| Crystal | Symmetry | Method | Remark | Maximum site-projected spin moment [μB] |
|---|---|---|---|---|
| Cs2VF4 (cesium vanadium fluoride) | I4/mmm, no. 139 | HSE03 | not the ground state | 2.441 |